Calculated properties

Crystal & Symmetry & Theory & Remark & Result \\
\hline
Bi3Ni2Sb3O14 & C2 & r2SCAN+U & - & net moment 0.00 μB/formula unit \\
TaIr2Zn & I4/mmm & PBEsol & - & magnetic moment 0.00 μB/formula unit \\
YCuTe2 & R3m & HSE06+D3 & - & net magnetic moment 0.00 μB/formula unit \\
Zr$_{2}$TiN$_{3}$ & Immm & r2SCAN & - & magnetic moment 0.00 μB/formula unit \\
CuZn$_{5}$O$_{6}$ & P$\bar{4}$m2 & PBE & another spin order may be lower & magnetic moment 0.99 μB/formula unit \\
BePtBr$_{6}$ & Ibam & r2SCAN & - & total magnetic moment 0.00 μB/formula unit \\
ScFe2Co & R-3m & r2SCAN & - & net moment 5.82 μB per formula unit \\
AlNbMoO$_{7}$ & P$\bar{1}$ & r2SCAN+rVV10 & - & net magnetic moment 0.00 μB per formula unit \\
BaSrC$_{3}$ & P2$_{1}$/m & r2SCAN & - & magnetic moment 0.00 μB/formula unit \\
InZr$_{3}$N$_{5}$ & P$\bar{1}$ & r2SCAN & - & magnetic moment per formula unit 0.00 μB \\
Sr3LaV3O10 & P4/mmm & r2SCAN & the magnetic order is undecided & net moment per formula unit 0.19 μB \\
BaSrCrBiSe$_{6}$ & F$\bar{4}$3m & PBE & another spin order may be lower & magnetic moment per formula unit 2.48 μB \\